Calculated properties

| crystal | symmetry | method | unit-cell volume (Z = 2) [Å³] | volume per atom [Å³] |
|---|---|---|---|---|
| RbAsH2 | Pmmn | r2SCAN meta-GGA | 196.3 | 24.54 |